| crystal | method | remark | vibrational entropy at 300 K [k_B per atom] | zero-point energy [meV/atom] |
|---|---|---|---|---|
| amorphous C–H (67 at.% C and 33 at.% H, ρ = 2.654 g/cm³) | r2SCAN+rVV10 | a learned potential made the glass; the glass is under strong stress | 0.378 | 229 |
| non-crystalline Bi13Ta12.4Zr8O66.6 | r2SCAN+rVV10 | a learned potential made the glass | 2.77 | 63.0 |
| amorphous Ge21S44Te35 | r2SCAN+rVV10 | a learned potential made the glass; the alloy has partly unmixed | 4.61 | 33.3 |
| amorphous Co74Mo13Sc13 | r2SCAN | a learned potential made the glass | 3.74 | 34.2 |
| amorphous B23Co71Ta6 | r2SCAN | a learned potential made the glass | 2.99 | 50.2 |
| amorphous Ge24S50Te26 | r2SCAN+rVV10 | a learned potential made the glass | 4.35 | 35.9 |
| amorphous Ta0.55Al0.25La0.13Si0.07O2.085 | r2SCAN+rVV10 | a learned potential made the glass | 2.30 | 76.1 |
| amorphous Si0.56B0.44OxNy (N/(N+O) = 0.22) | r2SCAN+rVV10 | a learned potential made the glass | 1.52 | 117 |
| amorphous Zn56Ga29Zr15 oxide | r2SCAN+rVV10 | a learned potential made the glass | 2.60 | 63.2 |
| amorphous Sn0.64Zr0.3Zn0.06O1.94 | r2SCAN+rVV10 | a learned potential made the glass | 2.33 | 68.2 |
| amorphous As21Ge21S58 | r2SCAN+rVV10 | a learned potential made the glass | 3.85 | 40.0 |
| amorphous C0.63Si0.21N0.16 (ρ = 2.196 g/cm³) | r2SCAN+rVV10 | a learned potential made the glass | 1.074 | 132 |
| amorphous Al0.56Lu0.33Si0.11O1.555 | r2SCAN+rVV10 | a learned potential made the glass | 2.03 | 82.2 |
| amorphous Si–C–N–H (51 at.% Si, 21 at.% C, 15 at.% N and 13 at.% H, ρ = 2.253 g/cm³) | r2SCAN+rVV10 | a learned potential made the glass | 1.41 | 110 |
| amorphous Ge23Se68Te9 | r2SCAN+rVV10 | a learned potential made the glass | 5.03 | 26.9 |
| amorphous Pb46Ga40Te14 oxide | r2SCAN+rVV10 | a learned potential made the glass | 3.31 | 56.1 |